Simulation summary

When Si(001) covered by Pt2Si, with segregated Sr is calculated with r2SCAN, the areal energy density of the interface is 0.25 J/m^2.
We ran r2SCAN on Sr3NBi in P6_3/mmc, #194 and found that its V/N is 30 Å^3/atom.
We ran HSE06 on the Te vacancy in SrTe3O8 in P4_2/m, #84 and found that its (−/2−) defect level above the top of the valence band is 1.55 eV, its (−/2−) defect level below the bottom of the conduction band is 2.17 eV, its (2−/4−) defect level above the top of the valence band is 1.66 eV and its (2−/4−) defect level below the bottom of the conduction band is 2.06 eV.
We ran HSE06 on Li8O(SO4)3 in Fm-3c, #226 and found that its calculated minimum direct band gap is 6.22 eV.
When Ag3Mg2BiO6 in C2/m, #12 is calculated with PBEsol (remark: doubtful: the gap is so narrow that the bands may be inverted), the m_e* is 0.49 m_0.
We ran r2SCAN on Sc3B4C in C2 and found that its V/N is 11 Å^3/atom.
When Rb3U3GeSe8 in R-3m is calculated with r2SCAN+rVV10, the E_f is -1.4 eV atom⁻¹.
We ran HSE06 on Ca3Ga2Si3O12 garnet and found that its calculated band gap is 6.5 eV.
When the neutral Sr vacancy in SrAuSi3 in I4mm, #107 (Sr-rich conditions) is calculated with r2SCAN, the unrelaxed formation energy E_f is 3.35 eV.
When Y2ThGe4Si8O4 in R-3m, #166 (temperature: 300) is calculated with Boltzmann equation in r2SCAN, the average κ_L at room temperature (BTE, r2SCAN) is 15.68 W/(m K), the κ_lat along the lowest-conductivity axis (T = 300 K, r²SCAN) is 5.76 W/(m K), the κ_ph anisotropy (most conductive over least conductive direction) at room temperature in r2SCAN is 3.6, the mean phonon Γ/ω (r2SCAN, 300 K) is 1.0 % and the r2SCAN BTE coherent share of κ_lat at room temperature is 1.94 %.
We ran r2SCAN+rVV10 on BSeF in R3m, #160 and found that its m_h (∥ ab) is 0.36 m_0 and its m*_h,∥c is 32 m_0.
We ran r2SCAN on a (20-1)-oriented surface of Y2Hf2N3 in C2/m, #12 and found that its γ_surf is 1.9 J/m^2.
We ran r2SCAN+rVV10 with HSE06 band edges on the Se self-interstitial in cinnabar-type mercury selenide (growth conditions giving the lowest defect formation energy) and found that its formation energy (E_F = E_g/2) is 1.27 eV.
When CoSbO2(PO4) in P-1, #2 is calculated with r2SCAN+U+rVV10, the density is 4.95 g cm⁻³ and the signed distance to the hull of all other phases (positive above) is 95 meV atom⁻¹.
When a (131)-oriented surface of ZrNb5C5 in Cm, #8 is calculated with r2SCAN, the adsorption energy of intact NH3 (r²SCAN) is -1.00 eV.
We ran r2SCAN on Ti2Pd2InAl in P-6m2 and found that its average volume of titanium atoms by Bader partitioning is 11.7 Å3, its average volume of palladium atoms by Bader partitioning is 23.0 Å3, its average volume of indium atoms by Bader partitioning is 18.0 Å3 and its average volume of aluminum atoms by Bader partitioning is 11.1 Å3.
When In2Al2PBi3 in P3m1, #156 (same cell size and shape as In2Al2PSb3) is calculated with PBEsol (remark: without LO-TO splitting), the top zone-centre optical mode is 423 1/cm.
We ran r2SCAN+rVV10 on CuRhF5 in C2/c, #15 and found that its E_f is -1.7 eV atom⁻¹.
When the (101) surface of LaIrGe3 in I4mm (ending in La over Ge and, on the other side, ending in Ge over Ge and Ir) is calculated with r2SCAN, the mean specific surface energy is 1.19 J/m^2 and the average of the principal surface stresses (mean of both faces, tension positive) is 1.6 N/m.
We ran r2SCAN on Zr3Zn2 in P4/mmm, #123 and found that its CIE L* is 79, its redness (a*) is 0.00, its colour coordinate b* is 1 and its chroma (C*_ab) is 1.
We ran diffusion Monte Carlo on cohesion (with LDA's fixed nodes, against r2SCAN) on clinoenstatite (MgSiO3) in P21/c and found that its diffusion Monte Carlo correction to the cohesive energy is 0.01 eV atom⁻¹.
We ran r2SCAN on La2MnRhSi4 in Amm2, #38 and found that its per-atom electron population of the occupied La(5d) states is 2.3, its mean energy of the filled lanthanum 5d states measured from the Fermi level is -2.74 eV, its per-atom electron population of the occupied La(4f) states is 0.2, its mean energy of the filled lanthanum 4f states measured from the Fermi level is -1.98 eV, its per-atom electron population of the occupied Mn(3d) states is 5.6 and its mean energy of the filled manganese 3d states measured from the Fermi level is -3.03 eV.
We ran r2SCAN+rVV10 with HSE06 band edges on Fe(110) deposited on CuGaTe2(110) (remark: this method failed a lab check: a barrier's change between two metals on one substrate) and found that its electron injection barrier is 0.561 eV and its hole injection barrier is 0.639 eV.
We ran HSEsol on Y2HfIn2 in Immm, #71 and found that its calculated band gap is 0.0 eV.
We ran r2SCAN with hybrid band edges on amorphous SrTiO3 on monolayer WS2 (remark: a learned potential made the glass; this method failed its lab check) and found that its conduction band offset (CBO, the insulator relative to the semiconductor) is 2.744 eV and its valence band offset (VBO, hole barrier) is 0.913 eV.
We ran PBEsol on Na2BrCl in Cmmm, #65 and found that its calculated band gap is 4.4 eV.
We ran r2SCAN on germanium antimonide in Fm-3m, #225 (remark: doubtful) and found that its mean Fermi speed is 14.92 10⁵ m/s.
We ran r2SCAN on NiCuAl in Cmcm, #63 and found that its lattice constant a is 3.066 angstrom, its cell length b is 11.84 angstrom, its c is 3.860 angstrom, its density is 7.074 g cm⁻³, its mean NN distance is 2.467 angstrom and its d_min(Ni–first shell) is 2.467 angstrom.
We ran r2SCAN on amorphous TiWCoN (atomic ratio Ti:W:Co:N = 28:28:27:17) (remark: a learned potential made the glass) and found that its density is 10.698 g cm⁻³ and its formation energy relative to the pure elements is -0.291 eV atom⁻¹.
We ran r2SCAN+SOC on TaNbCo6 in Pmm2, #25 and found that its Ta orbital moment for magnetization along the b axis is -0.005 Bohr magnetons and its Nb orbital moment for magnetization along the b axis is -0.002 Bohr magnetons.
When CdZnO2 in P-4m2 is calculated with HSE06+SOC, the 900 K conductivity-to-relaxation-time ratio (undoped) is 0.0011 ×10¹⁸ per Ω m s.
When Fe4Ni15Al in P4/mmm, #123 is calculated with r2SCAN, the magnetic moment per atom is 1.1 μB per atom.